{"compound": "Al3CoO6", "space_group": "No. 167", "method": "r2SCAN+U", "unit cell volume (hexagonal axes) [Å³]": 1021, "number of formula units Z": 12}
{"compound": "In5BN6", "space_group": "No. 157", "method": "DFT (r2SCAN)", "unit cell volume [Å³]": 161.9, "number of formula units Z": 1}
{"compound": "WTaGe", "space_group": "No. 156", "method": "DFT-PBE", "unit cell volume [Å³]": 52.66, "number of formula units Z": 1}
{"compound": "Bi5As3Se12", "space_group": "No. 6", "method": "DFT (r2SCAN)", "remark": "doubtful: it relaxed to a cell whose proportions differ from the given one's by over 8%", "unit cell volume (Z = 1) [Å³]": 576.9}
{"compound": "SnAu", "space_group": "No. 166", "method": "DFT-PBEsol", "unit cell volume (hexagonal axes) [Å³]": 133.6, "number of atoms in the cell": 6}
{"compound": "PtSrO3", "space_group": "No. 63", "method": "DFT (r2SCAN)", "unit cell volume [Å³]": 249.1, "number of formula units Z": 4}
{"compound": "AuMo2Nb3", "space_group": "No. 123", "method": "DFT (r2SCAN)", "unit cell volume [Å³]": 102.7, "number of atoms in the cell": 6}
{"compound": "Ir3CoGe2", "space_group": "No. 187", "method": "DFT (r2SCAN)", "unit cell volume [Å³]": 82.22, "number of formula units Z": 1}